Crystal & Symmetry & Functional & Result \\
\hline
tetragonal InMoO6Sb & P42nm, no. 102 & r2SCAN shifted to the HSE06 gap & real part of the refractive index at 589 nm with the electric field perpendicular to c 2.70; refractive index at 589 nm for light polarized along c 2.77 \\
monoclinic ordered Sr0.5Ca0.5SnBr4 & P2/m, no. 10 & r2SCAN+rVV10 shifted to the HSE06 gap & index of refraction at 589 nm along a principal axis tilted 43° from a 2.10; refractive index (589 nm, 44° from c) 2.14; index of refraction along b at a wavelength of 589 nm 2.15 \\
orthorhombic GeNaO4Sm & Pnma, no. 62 & r2SCAN shifted to the HSE06 gap & refractive index at 589 nm for light polarized along a 1.77; index of refraction along b at a wavelength of 589 nm 1.74; refractive index at 589 nm for light polarized along c 1.75 \\
tetragonal Ga2Li2NiPdTi2 & P-4m2, no. 115 & r2SCAN shifted to the HSE06 gap & real part of the refractive index at 589 nm with the electric field perpendicular to c 5.39; refractive index at 589 nm for light polarized along c 5.00 \\
C16H19NO3 & P-1 & r2SCAN+rVV10 shifted to the HSE06 gap & n(589 nm) at 53° from the b axis 1.60; n(589 nm) at 37° from the b axis 1.73; index of refraction at 589 nm along a principal axis tilted 11° from a 1.80 \\
EuGeN2 & I-42d & r2SCAN shifted to the HSE06 gap & real part of the refractive index at 589 nm with the electric field perpendicular to c 2.75; refractive index at 589 nm for light polarized along c 2.54 \\
triclinic (C6H6O2)(C10H2N4) & P-1, no. 2 & r2SCAN+rVV10 shifted to the HSE06 gap & n(589 nm) at 12° from the b axis 0.17; index of refraction at 589 nm along a principal axis tilted 31° from a 1.92; refractive index (589 nm, 25° from c) 2.22 \\
trigonal O6PrScTe & P-31c, no. 163 & r2SCAN shifted to the HSE06 gap & real part of the refractive index at 589 nm with the electric field perpendicular to c 1.93; refractive index at 589 nm for light polarized along c 1.87 \\
monoclinic Bi2S4Sn & C2/m, no. 12 & r2SCAN+rVV10 shifted to the HSE06 gap & index of refraction along b at a wavelength of 589 nm 4.64; index of refraction at 589 nm almost perpendicular to the ab-plane 3.75; index of refraction at 589 nm along a principal axis tilted 3° from a 4.83 \\
monoclinic C13H12BrN3O4 & Cc, no. 9 & r2SCAN+rVV10 shifted to the HSE06 gap & index of refraction at 589 nm almost perpendicular to the ab-plane 1.66; index of refraction along b at a wavelength of 589 nm 1.84; index of refraction at 589 nm along a principal axis tilted 5° from a 2.01 \\
monoclinic CaCrLaMoO6 & Pc, no. 7 & r2SCAN+U shifted to the HSE06 gap & refractive index (589 nm, 24° from c) 1.69; index of refraction at 589 nm along a principal axis tilted 12° from a 2.00; index of refraction along b at a wavelength of 589 nm 2.02 \\
monoclinic C2GdLiN4 & P21/m, no. 11 & r2SCAN shifted to the HSE06 gap & index of refraction along b at a wavelength of 589 nm 1.84; index of refraction at 589 nm along a principal axis tilted 33° from a 2.10; refractive index (589 nm, 43° from c) 2.34 \\